Compound	Symmetry	Method	Remark	Net magnetic moment [μB per formula unit]
alpha-titanium monoxide	-	r²SCAN	the magnetic order is undecided	0.00
FePd3	Pmmm	PBEsol	another spin order may be lower	3.99
cubic BaAgGa	P2$_1$3	r²SCAN	-	0.00
rhombohedral Ni$_3$Ga$_4$Sb	R3m	r²SCAN	-	0.00